- Mg6CdIn in P-6m2: r2SCAN meta-GGA e-ph-limited resistivity at 300 K, minimised over current direction 8.61 μΩ-cm
- ThIrAs in P213: r2SCAN meta-GGA E_form -1.02 eV atom⁻¹
- LiRuIn2 in Fm-3m: DFT-LDA DOS within ~0.4 eV of E_F 0.468 states/eV per atom
- Rb2PbO3 in Pnma: r2SCAN meta-GGA theoretical density 5.79 g/cm^3, energy relative to the most stable decomposition products -44 meV per atom, cohesive energy per atom 3.49 eV atom⁻¹; vs lab value: density 5.84 g/cm³ (single crystal, X-ray density, X-ray diffraction)
- Ba2Pd2Sn in Fdd2: r2SCAN meta-GGA theoretical density 7.06 g/cm^3, energy relative to the most stable decomposition products -26 meV per atom, cohesive energy per atom 3.87 eV atom⁻¹, total DOS at the Fermi energy 0.07 per eV per atom
- Zr2CuZn3 in P6/mmm: DFT (PBE) theoretical density 7.24 g/cm^3, energy relative to the most stable decomposition products 27 meV per atom, cohesive energy per atom 3.46 eV atom⁻¹, total DOS at the Fermi energy 0.94 per eV per atom
- NbHfCN in P4/mmm: DFT (PBEsol) ρ(300 K) 17.5 μΩ-cm
- Li2AgAl in F-43m: PET-OMAD-S (machine-learned potential) polycrystalline P-wave velocity 4.644 km/s, aggregate shear-wave velocity V_S 2.554 km/s, Debye temperature from elastic constants 342.8 K
- Sr4HgCdGe2 in R-3m: DFT (PBEsol) a-axis lattice constant 5.460 Å, lattice constant c 26.76 Å, theoretical density 5.830 g/cm^3, average distance from each atom to its closest neighbor 3.332 Å, shortest Hg–neighbor distance in the first coordination shell 3.324 Å, d_max from Hg to its first coordination shell 3.336 Å
- CsNiF4 in Pbam: r2SCAN meta-GGA theoretical density 4.82 g/cm^3, energy relative to the most stable decomposition products 55 meV per atom, cohesive energy per atom 3.87 eV atom⁻¹
- Ga6P5SCl in Pmn2_1: r2SCAN+D4 E_form -0.65 eV atom⁻¹
- CuSi2P3 in Cmc2_1: derived from a calculation of effective masses (r2SCAN on HSE06+D3's structure, without spin-orbit coupling) electron–hole directional contrast (r2SCAN) 2.6
- CdVO3Cl in C2/m: HSE06 hybrid DFT calculated smallest direct band-gap energy E_g,dir 3.75 eV
- Na6AuSc5O12 in C2/m: r2SCAN meta-GGA total magnetic moment per atom 0.00 μ_B/atom
- Gd4AuBi3 in Pm-3m: r2SCAN meta-GGA maximum atomic magnetic moment μ_max 7.25 μ_B, net magnetization 1.40 T, abs(P(E_F)) 100 %, E(lowest non-FM order) − E(FM) 1 meV per magnetic atom
- PbHgF4 in P4/mmm: HSE06 hybrid DFT calculated E_gap 3.25 eV
- Au2HfAl in Fm-3m: DFT (PBEsol) pressure coefficient of the highest zone-center phonon frequency 3.43 cm⁻¹ per GPa, Grüneisen parameter γ of the highest Γ-point mode 2.76, pressure derivative of the highest Raman-active phonon frequency 1.37 cm⁻¹ per GPa, lowest mode Grüneisen parameter among Γ-point phonons above 50 cm⁻¹ 2.58, bulk modulus under hydrostatic pressure 159 GPa, ω_max(Γ) without LO-TO splitting 197 cm^-1
- MgGa2Te4 in R-3m: vdW-DF3-opt2 atomic volume 30.7 Å3/atom
- Tl2PbGeI6 in R3: optB86b-vdW atomic volume 42.2 Å3/atom
- RhCo in R-3m, (10-10) surface, 3.8 Å film: DFT (PBEsol) calculated E_gap 0.00 eV
- LiMgGa in Pnma: DFT (PBEsol) total magnetic moment per atom 0.00 μ_B/atom
- rhombohedral graphitic C3N4 in R3m: an independent-particle absorption spectrum (r2SCAN+rVV10, shifted to HSE06's gap) birefringence at 589 nm 0.769, n(589 nm) 2.19, calculated absorption onset offset E_onset − E_g 0.55 eV
- NiAs-type chromium monotelluride in P6_3/mmc: r2SCAN meta-GGA bulk elastic modulus 65 GPa; vs lab value: bulk modulus 45.2 GPa
- NaYCl4 in P-1: HSE06 hybrid DFT calculated E_gap 5.82 eV